Simulation summary

formula & symmetry & case & functional & remark & result \\
\hline
RbSeO$_{2}$F & P2$_{1}$/m, #11 & +0.8% biaxial strain in the (001) plane & PBEsol & - & direction-averaged hole mass m$_{h}$ (harmonic mean) 3.729 m0; energy difference ΔE with respect to the unstrained lattice 0.106 meV per atom; mean biaxial stress (tension positive) 0.358 GPa \\
Ca$_{2}$RbBO$_{3}$Br$_{2}$ & R32, #155 & - & PBEsol & doubtful & direction-averaged hole mass m$_{h}$ (harmonic mean) 7.459 m0 \\
Ca2Hf2S3O3 & Fmm2 & on the lattice of Ca2Ti2S3O3 & PBEsol & doubtful & direction-averaged hole mass m$_{h}$ (harmonic mean) 2.152 m0 \\
HfSeCl$_{2}$ & R3m, #160 & - & GLLB-SC & - & direction-averaged hole mass m$_{h}$ (harmonic mean) 0.761 m0 \\
Li2SiO3 & Cc & - & r²SCAN & doubtful & direction-averaged hole mass m$_{h}$ (harmonic mean) 7.095 m0 \\
PbSnSr$_{2}$Br$_{8}$ & C2/m, #12 & - & MS1 & - & direction-averaged hole mass m$_{h}$ (harmonic mean) 1.213 m0 \\
BSiSbN$_{4}$ & R3, #146 & - & PBEsol & - & direction-averaged hole mass m$_{h}$ (harmonic mean) 1.500 m0 \\
RbCdPO4 & I-4 & - & TASK & doubtful & direction-averaged hole mass m$_{h}$ (harmonic mean) 5.455 m0 \\
InAl$_{4}$P$_{2}$Sb$_{3}$ & Imm2, #44 & +0.75% uniaxial strain along [001] & r²SCAN & - & direction-averaged hole mass m$_{h}$ (harmonic mean) 0.232 m0; energy difference ΔE with respect to the unstrained lattice 0.304 meV per atom; uniaxial stress (tension positive) 0.497 GPa \\
C$_{22}$H$_{24}$S$_{2}$ & P-1, #2 & at 1.5 GPa & rVV10 & doubtful & direction-averaged hole mass m$_{h}$ (harmonic mean) 2.127 m0 \\
AlGaCdSe$_{3}$Te & P1, #1 & - & r²SCAN & - & direction-averaged hole mass m$_{h}$ (harmonic mean) 0.425 m0 \\
MgCu$_{2}$GeSe$_{4}$ & I-4, #82 & - & HLE17 & - & direction-averaged hole mass m$_{h}$ (harmonic mean) 0.449 m0 \\
Sc$_{6}$AsN$_{5}$ & P31m, #157 & - & LDA & doubtful: it relaxed to a cell whose proportions differ from the given one's by over 8% & direction-averaged hole mass m$_{h}$ (harmonic mean) 0.670 m0 \\
Al$_{4}$ScP$_{3}$Se$_{3}$ & Pmm2, #25 & - & r²SCAN & - & direction-averaged hole mass m$_{h}$ (harmonic mean) 0.874 m0 \\
NbTa$_{3}$Na$_{4}$O$_{12}$ & Im-3m, #229 & - & PBEsol & doubtful & direction-averaged hole mass m$_{h}$ (harmonic mean) 1.605 m0 \\
S & Cmcm, #63 & at 4.5 GPa & r²SCAN & doubtful & direction-averaged hole mass m$_{h}$ (harmonic mean) 0.455 m0 \\